Calculated properties

Task: estimate the r2SCAN+rVV10 result for monoclinic CsKFe2S4 (space group C2, No. 5).
Answer: m* of holes at 10° from the c-axis 0.76 mₑ, b-axis hole effective mass 1.4 mₑ and effective hole mass along a direction tilted 10° from the normal to the b–c plane 4.8 mₑ

Q: What does r2SCAN+rVV10 give for triclinic C4H4N4O8 (space group P-1, No. 2)?
A: The hole effective mass at 21° from [101] is 7.9 mₑ, the hole effective mass at 19° from [1−1−1] is 19 mₑ and the hole effective mass at 13° from [11−1] is 25 mₑ.

Task: estimate the r2SCAN+U result for triclinic NaLi2Mn(CO3)(PO4) (space group P-1, No. 2).
Answer: effective mass of holes at 14° to the b-axis 11 mₑ and hole effective mass at 12 degrees from the direction perpendicular to the ab plane 13 mₑ